DFT results

Calculations on LuAl2GaN4 [Pmm2] with DFT (PBEsol) yield a hole mass (harmonic mean over directions) of 1.706 m_e, a shear modulus (Hill average) of 71.23 GPa, a Young's modulus (Hill average) of 187.8 GPa, a Poisson's ratio (Hill average) of 0.318 and a longitudinal speed of sound in a polycrystal of 6.604 km/s. With r²SCAN+rVV10 with HSE06 band edges, we obtain for Pbca PdS2(001) on Fddd Ag2SO4(011) a valence offset (film less substrate) of 0.948 eV and a conduction offset (film less substrate) of -1.31 eV.